First-principles data

1. Li2NpPuN4 (space group I-4m2), 237Np Mössbauer spectrum: DFT (r2SCAN) δ_IS (Np, rel. to NpAl2) -47 mm/s
2. orthorhombic NpAgFrSe3 (space group No. 63), 237Np nuclear gamma resonance (NGR) spectrum: r2SCAN+rVV10 δ_IS (Np, rel. to NpAl2) 4 mm/s